First-principles data

monoclinic BaBiO3 (space group C2/m) by r²SCAN -> unit-cell volume 332.4 Å³, number of formula units Z 4
alpha-GeS by r2SCAN+D4 -> unit-cell volume (Z = 4) 170.1 Å³
hexagonal Sc₃RhAl₃Sn₂ (space group No. 189) by r²SCAN -> unit-cell volume (9 atoms) 175.0 Å³
orthorhombic Zn₂Ru₅Te₁₂ (space group No. 31) by r2SCAN+rVV10 -> unit-cell volume 1800 Å³, number of atoms in the cell 76
tetragonal Pt₂AgGa₂ (space group No. 127) by r2SCAN+SOC -> unit-cell volume 157.2 Å³, number of atoms in the cell 10, volume per atom 15.72 Å³
orthorhombic CdZnS₂ (space group No. 46) by r²SCAN -> unit-cell volume 716.0 Å³, number of formula units Z 8, volume per atom 22.37 Å³
monoclinic InPS₂Se₂ (space group No. 5) by r²SCAN -> unit-cell volume 323.9 Å³, number of atoms in the cell 12
MgGe2S2Se (space group I4/mmm) by r²SCAN -> unit-cell volume (Z = 2) 239.2 Å³, volume per atom 19.94 Å³
monoclinic Ca₂IrPtZn (space group No. 8) by PET-OMAD-S (machine-learned potential) -> unit-cell volume 200.4 Å³, number of atoms in the cell 10
SnGeGaSb3S8 (space group Pm) by PBE+D3(BJ) -> unit-cell volume (Z = 1) 331.9 Å³
tetragonal Zn₂AuGaSe₄ (space group No. 121) by PBEsol -> unit-cell volume 373.3 Å³, number of atoms in the cell 16, volume per atom 23.33 Å³
orthorhombic perovskite SmFeO₃ by RPBE -> unit-cell volume (Z = 4) 244.4 Å³
A15 Mo₃Si by CHGNet 0.3.0 (machine-learned potential) -> unit-cell volume (8 atoms) 119.6 Å³
rhombohedral SnSe₂ (space group No. 166) by BEEF-vdW -> unit-cell volume (hexagonal axes) 271.5 Å³, number of atoms in the cell 9
trigonal TaNbN₂ (space group No. 157) by vdW-DF-cx -> unit-cell volume 137.3 Å³, number of atoms in the cell 12
hexagonal Ba₃Sr₂LaTi₆H₆O₁₂ (space group No. 187) by r²SCAN -> unit-cell volume (Z = 1) 385.5 Å³